Calculated properties

1. Mo2 Nb3 W1 (Imma): r²SCAN energy above hull 10 meV/atom, cohesive energy 6.52 eV/atom, states at Fermi level 0.56 per eV per atom, unenhanced Sommerfeld coefficient 7.86 mJ/(mol K²), density 10.83 g/cm³, formation energy with spin-orbit coupling -0.094 eV/atom
2. Sc2Pt2GeSi3 (Cm): r²SCAN energy above hull 124 meV/atom, cohesive energy 5.49 eV/atom, states at Fermi level 0.25 per eV per atom, unenhanced Sommerfeld coefficient 4.72 mJ/(mol K²), density 8.09 g/cm³, formation energy with spin-orbit coupling -0.822 eV/atom